First-principles data

Crystal & Symmetry & Method & Result \\
\hline
Ti2Ge3As & Cmcm & r2SCAN meta-GGA & unit cell volume (Z = 4) 392.6 Å³ \\
chalcopyrite ZnGeP2 & I-42d & HSE06 hybrid DFT & unit cell volume (16 atoms) 321.4 Å³ \\
monoclinic In2 Pt15 Sn2 Th1 & P2/m, No. 10 & r2SCAN meta-GGA & unit cell volume 335.4 Å³; number of formula units Z 1 \\
tetragonal Cu1 Mg2 Zr1 & P4/mmm, No. 123 & EAM (force field) & unit cell volume 76.76 Å³; number of formula units Z 1 \\